Simulation summary

TmRu3B2 (space group P6/mmm, no. 191) by DFT (r2SCAN) (remark: metallic, and in good metals electrons carry most of the heat) -> Pugh's ductility index (B/G) 2.15, P-wave velocity V_P 6.08 km/s, transverse wave speed c_T 3.26 km/s, mean acoustic wave velocity 3.64 km/s, Debye temperature 462 K, minimum lattice contribution to the thermal conductivity 1.3 W/mK